{"formula": "Se2S", "sg": "C2", "xc": "PBE+D3(BJ)", "unit-cell volume [Å³]": 141.2, "number of formula units Z": 2}
{"formula": "TlPb3Cu2GaSiO8", "sg": "P-1", "xc": "r²SCAN+U", "volume of the unit cell [Å³]": 557.8, "number of formula units Z": 2}
{"formula": "1T-HfS2", "sg": "P-3m1", "xc": "rev-vdW-DF2", "cell volume V (Z = 1) [Å³]": 65.86}
{"formula": "AlIn3Nb12", "sg": "No. 47", "xc": "r2SCAN", "unit cell volume [Å³]": 294.1, "number of formula units Z": 1}
{"formula": "Pb6Se3SnTe5Zn", "sg": "No. 38", "xc": "AM05", "cell volume (Z = 2) [Å³]": 985.4}
{"formula": "CGe3Si8", "sg": "P3m1", "xc": "GFN1-xTB (tight binding)", "conventional cell volume [Å³]": 247.3, "number of formula units Z": 1}
{"formula": "fcc Pt", "xc": "vdW-DF-C09", "cell volume V (4 atoms) [Å³]": 60.50}
{"formula": "Au2BaCa3Cl2O4", "sg": "No. 6", "xc": "PBEsol", "conventional cell volume [Å³]": 239.8, "number of atoms in the cell": 12}
{"formula": "Hf4TiW", "sg": "Amm2", "xc": "PET-MAD-S 1.6 (machine-learned potential)", "volume of the unit cell (Z = 2) [Å³]": 244.6}
{"formula": "BaCa8Cu6Hf16La2SeTe12Y2", "sg": "No. 123", "xc": "r2SCAN", "cell volume V (Z = 1) [Å³]": 1254}
{"formula": "Ag2I6LiSb", "sg": "No. 83", "xc": "SevenNet-l3i5+D3(BJ) (machine-learned potential)", "cell volume [Å³]": 346.1, "number of formula units Z": 1}
{"formula": "MgS2Zn", "sg": "No. 123", "xc": "PET-MAD-S 1.6 (machine-learned potential)", "conventional cell volume (4 atoms) [Å³]": 67.80}
{"formula": "CdZn2PSb", "sg": "P4mm", "xc": "PET-OMat-S (machine-learned potential)", "unit cell volume [Å³]": 118.4, "number of atoms in the cell": 5}
{"formula": "Sr3RhSn3", "sg": "C2/m", "xc": "r2SCAN", "volume of the unit cell [Å³]": 850.6, "number of formula units Z": 4}
{"formula": "CrPt", "sg": "No. 123", "xc": "MACE-MPA-0 (machine-learned potential)", "remark": "not the ground state", "volume of the conventional unit cell [Å³]": 28.72, "number of formula units Z": 1, "volume per atom [Å³]": 14.36}
{"formula": "CsO4Re", "sg": "No. 36", "xc": "PBE0", "volume of the conventional unit cell [Å³]": 2201, "number of atoms in the cell": 96}